First-principles data

Task: estimate the r²SCAN result for wurtzite GaP.
Answer: unit cell volume 82.21 Å³, number of atoms in the cell 4 and volume per atom 20.55 Å³